DFT results

## Ba2SiS4 in Pnma, electrons
HSE06 + spin-orbit coupling results
Seebeck coefficient at 300 K (doping 1e+18 per cm³): -539 μV/K
Seebeck coefficient at 300 K (doping 1e+19 per cm³): -342 μV/K
Seebeck coefficient at 300 K (doping 1e+20 per cm³): -158 μV/K

## Ca₂AgSi₃ in Fmmm
r2SCAN results
density: 3.51 g/cm³
energy above competing phases: -78 meV/atom
cohesive energy: 4.02 eV/atom
states at Fermi level: 0.13 per eV per atom

## Tm6Ni2Ga in Immm
r2SCAN results
formation energy: -0.42 eV per atom

## 2H-WSe₂ in P6₃/mmc, H-H pair (Hᵢ–Hᵢ)
HSE06 results
net spin moment (charge +2): 0 μB
net spin moment (charge 0): 0 μB